DFT (r2SCAN) gives MnCrNbTe4 in Cm a net magnetic moment μ of 0.00 μB per atom. DFT (PBEsol) predicts that ZrTa2Fe3 in P4/mmm (ferromagnetic (110) planes stacked antiferromagnetically) has a net magnetic moment μ of 0.00 μB per atom. rev-vdW-DF2 gives MnPdSeS3 in Cm (-0.8% uniaxial strain along [010]) a net magnetic moment μ of 0.43 μB per atom. r2SCAN+U predicts that InGeWO6 in P42nm has a net magnetic moment μ of 0.00 μB per atom.